r²SCAN predicts that La6P2SeS3 (space group C2) has a crystallographic density Dx of 5.525 g/cm3, an average nearest-neighbor distance ⟨dNN⟩ of 2.956 angstrom, an a-axis lattice constant of 7.326 angstrom, a lattice constant b of 12.71 angstrom, a lattice parameter c of 7.328 angstrom and an angle between the a and c axes of the conventional cell of 109.4 deg.
r²SCAN+D3(BJ) gives ZrNb2TaS8 (space group No. 156) a crystallographic density Dx of 4.867 g/cm3, an average nearest-neighbor distance ⟨dNN⟩ of 2.496 angstrom, an a-axis lattice constant of 3.384 angstrom, a lattice parameter c of 24.57 angstrom and a Ta-site bond length averaged over the 6 nearest neighbours of 2.483 angstrom.
r²SCAN+rVV10 predicts that Ge14S49Sb37 glass (remark: a learned potential made the glass) has a mass density ρm of 4.23 g/cm3.
r²SCAN+rVV10 gives amorphous Ta66Nb23Ti11 oxide (remark: a learned potential made the glass) a dens. of 6.545 g/cm3, a modulus of elasticity of 98.108 GPa, a mean cation coordination number of 5.686, an average distance between bonded atoms of 1.956 angstrom and an energy of formation ΔEf of -3.016 eV atom⁻¹.
r²SCAN+rVV10 predicts that Ti0.67Ta0.28Pb0.05O2.09 glass (remark: a learned potential made the glass) has a mass density ρm of 5.51 g/cm3.
r²SCAN+rVV10 gives SiYOxNy glass (Si:Y = 72:28, O:N = 40:60) (remark: a learned potential made the glass) a mass density ρm of 3.59 g/cm3.
r²SCAN+rVV10 gives Sb19Se31Si39Te11 glass (remark: a learned potential made the glass) a mass density ρm of 4.14 g/cm3.
r²SCAN gives Ag6Au3In (space group P21/m) a crystallographic density Dx of 12.61 g/cm3, a formation energy ΔEcp relative to the most competing phases of 43 meV atom⁻¹, a cohesive energy Ec of 3.05 eV atom⁻¹ and a total density of states (TDOS) at EF of 0.26 per eV per atom.
r²SCAN gives Sc3Ni2Zn9 (space group Immm) a crystallographic density Dx of 6.52 g/cm3, a formation energy ΔEcp relative to the most competing phases of 34 meV atom⁻¹, a cohesive energy Ec of 2.80 eV atom⁻¹ and a total density of states (TDOS) at EF of 0.65 per eV per atom.
r²SCAN gives CuNiO3 (space group No. 44) a crystallographic density Dx of 6.28 g/cm3, a cohesive energy Ec of 4.17 eV atom⁻¹ and a total density of states (TDOS) at EF of 0.321 per eV per atom.
r²SCAN gives In3BO3 (space group No. 176) a crystallographic density Dx of 5.583 g/cm3, an average nearest-neighbor distance ⟨dNN⟩ of 1.757 angstrom, an a-axis lattice constant of 8.740 angstrom, a lattice parameter c of 3.626 angstrom and an In-site bond length averaged over the 3 nearest neighbours of 2.427 angstrom.
r²SCAN+rVV10 predicts that anti-bixbyite trimagnesium diarsenide has a crystallographic density Dx of 3.16 g/cm3, a formation energy ΔEcp relative to the most competing phases of -205 meV atom⁻¹ and a cohesive energy Ec of 3.09 eV atom⁻¹. Measurements on it find a density of 3.148 g/cm³ (cubic, 298 K).
r²SCAN+rVV10 gives BaSbP (space group No. 11) a crystallographic density Dx of 5.26 g/cm3.
r²SCAN predicts that TiRu3C (space group No. 221) has a crystallographic density Dx of 9.42 g/cm3, a cohesive energy Ec of 6.49 eV atom⁻¹ and a total density of states (TDOS) at EF of 0.253 per eV per atom.
r²SCAN predicts that KAuBiBr (space group No. 164) has a crystallographic density Dx of 5.13 g/cm3, a formation energy ΔEcp relative to the most competing phases of 306 meV atom⁻¹, a cohesive energy Ec of 2.65 eV atom⁻¹ and a total density of states (TDOS) at EF of 0.01 per eV per atom.
r²SCAN+U+rVV10 predicts that copper(II) molybdate (CuMoO4) (space group No. 62) has a crystallographic density Dx of 4.77 g/cm3 and a formation energy ΔEcp relative to the most competing phases of 33 meV atom⁻¹.